DFT results

When a neutral N vacancy (VN) in Ta$_6$C$_3$N (R3) (N-rich conditions) is calculated with r²SCAN, the defect formation energy is 2.53 eV.

We ran PBEsol on a neutral Sr vacancy (VSr) (site 2 of 3) in ordered Sr$_{0.75}$Ca$_{0.25}$FeO$_3$ (P4/mmm) (supercell size: 40 atoms, reference: pure elements) and found that its defect formation energy is 8.06 eV.

We ran r2SCAN+rVV10 on a neutral Cu vacancy in CuGaSiO4 (I212121) (28-atom cell, from the pure elements) (remark: doubtful: it includes the strain energy of another functional's geometry) and found that its defect formation energy is -0.38 eV.

When a neutral Mg vacancy (VMg) in chalcopyrite MgGeAs$_2$ (Mg-rich conditions) is calculated with r²SCAN, the defect formation energy is 3.47 eV.

We ran SOGGA on a neutral Ba vacancy (site 2 of 2) in Ba2SrPbSe4 (P2/m) (32-atom cell, from the pure elements) (remark: doubtful: it includes the strain energy of another functional's geometry) and found that its defect formation energy is 6.73 eV.

We ran vdW-DF2 on the neutral O self-interstitial (O$_{\mathrm{i}}$) in LiLa$_2$FeO$_6$ (R$\bar{3}$) (supercell size: 40 atoms, reference: pure elements) (remark: not the ground state; doubtful: it includes the strain energy of another functional's geometry) and found that its defect formation energy is 2.49 eV.

We ran r²SCAN on a neutral Fe vacancy (VFe) in NbFeSi$_2$ (Pbam) (Fe-rich conditions) and found that its defect formation energy is 1.31 eV.

When a neutral interstitial C atom (C$_{\mathrm{i}}$) in TaNi$_4$Cu (F$\bar{4}$3m) (supercell size: 24 atoms, reference: pure elements) is calculated with r2SCAN+SOC (remark: doubtful: it includes the strain energy of another functional's geometry), the defect formation energy is 2.15 eV.

When a neutral N vacancy (VN) in TaN (P$\bar{6}$2m) (N-rich conditions) is calculated with r²SCAN, the defect formation energy is 3.81 eV.

We ran HSE06 on a neutral Cu vacancy (VCu) (next to 9 Cu and 4 Pt) in PtAgCu$_3$ (I4mm) (supercell size: 45 atoms, reference: pure elements) (remark: doubtful: it includes the strain energy of another functional's geometry) and found that its defect formation energy is 1.04 eV.

When a neutral Si vacancy (VSi) in Ge$_7$Si$_{25}$ (P1) (1a site (0.5, 0.5, 0.25), Si-rich conditions) is calculated with r²SCAN (remark: ends as Ge on Si's site beside a vacancy of Ge), the defect formation energy is 3.32 eV.

We ran r²SCAN on a neutral O vacancy in Gd2Zn(SO4)2(TeO3)2 (P-1) (site 2i at 0.13 0.77 0.93, O-rich) and found that its defect formation energy is 2.84 eV.

When the neutral P self-interstitial (P$_{\mathrm{i}}$) in ordered K$_{1.5}$Na$_{0.5}$PO$_3$F (P$\bar{3}$m1) (supercell size: 42 atoms, reference: pure elements) is calculated with SCAN+rVV10 (remark: doubtful: it includes the strain energy of another functional's geometry), the defect formation energy is 3.98 eV.

We ran LDA on a neutral Se-on-Ge antisite (site 5 of 7) in Ge7S3Se2Te2 (Cm) (42-atom cell, from the pure elements) (remark: doubtful: it includes the strain energy of another functional's geometry) and found that its defect formation energy is 0.84 eV.

When a neutral Mo-on-Cr antisite defect (MoCr) in Mo$_2$CrMn$_3$ (R$\bar{3}$m) (supercell size: 24 atoms, reference: pure elements) is calculated with SevenNet-0 (machine-learned potential), the defect formation energy is 0.55 eV.

We ran MACE-MPA-0+D3(BJ) (machine-learned potential) on a neutral Zn vacancy (VZn) (site 4 of 6) in HgZn$_6$S$_5$Se$_2$ (R3m) (supercell size: 42 atoms, reference: pure elements) and found that its defect formation energy is 3.78 eV.